We ran r2SCAN meta-GGA on CaAg2Sn2 (I4/mmm) and found that its electric field gradient Vzz at Sn is 4.10 ×10²¹ V/m² and its asymmetry parameter of the electric field gradient at Sn is 0.00.

We ran r2SCAN+U on Co1 In1 La2 O6 (P2₁/c, no. 14) and found that its electric field gradient Vzz at La is -12.1 ×10²¹ V/m², its asymmetry parameter of the electric field gradient at La is 0.24, its La NQCC (absolute value) is 60.4 MHz, its highest ν_NQR(La) is 12.9 MHz, its electric field gradient Vzz at Co is -0.42 ×10²¹ V/m² and its asymmetry parameter of the electric field gradient at Co is 0.57.

We ran r2SCAN meta-GGA on Ag4 Al3 Mg1 (C2/m, no. 12) and found that its electric field gradient Vzz at Mg is 1.25 ×10²¹ V/m², its asymmetry parameter of the electric field gradient at Mg is 0.81, its Mg NQCC (absolute value) is 6.01 MHz and its highest ν_NQR(Mg) is 1.64 MHz.

We ran r2SCAN meta-GGA on Sc2ZrSnN (P4/mmm) and found that its electric field gradient Vzz at Sc is -7.88 ×10²¹ V/m², its asymmetry parameter of the electric field gradient at Sc is 0.43, its Sc NQCC (absolute value) is 41.9 MHz, its highest ν_NQR(Sc) is 8.81 MHz, its electric field gradient Vzz at Zr is -17.1 ×10²¹ V/m² and its asymmetry parameter of the electric field gradient at Zr is 0.00.